With MACE-MPA-0 (machine-learned potential), we obtain for M'-yttrium tantalate (P2/c, monoclinic) a unit-cell volume of 152.7 Å³ and a number of atoms in the cell of 12. Calculations on orthorhombic barium titanium oxide with rigid-ion Morse (force field) (remark: doubtful) yield a volume of the conventional unit cell of 128.3 Å³ and a number of formula units Z of 2. Calculations on Y2Sc2O4(OH)2Se (Cmmm) with vdW-DF-cx yield a unit cell volume of 372.3 Å³, a number of formula units Z of 2 and a volume per atom of 14.32 Å³. Calculations on CrSb3Se6S2 (C2/m, monoclinic) with rev-vdW-DF2 yield a unit cell volume of 592.2 Å³, a number of formula units Z of 2 and a volume per atom of 24.68 Å³. With DFT-PBEsol, we obtain for SnSi3 (Cmcm, orthorhombic) a conventional cell volume of 371.4 Å³ and a number of formula units Z of 4. Calculations on Au2CuF8 (P2_1/c, monoclinic) with r²SCAN+U yield a unit cell volume (22 atoms) of 302.3 Å³. Calculations on OCl2 (I4_1/amd, tetragonal) with PET-OMAD-S+D3(BJ) (machine-learned potential) yield a unit cell volume (Z = 8) of 457.1 Å³. Calculations on AlCu2Ti3 (P4/mmm, tetragonal) with PET-OMat-S (machine-learned potential) yield a cell volume V of 89.88 Å³ and a number of formula units Z of 1.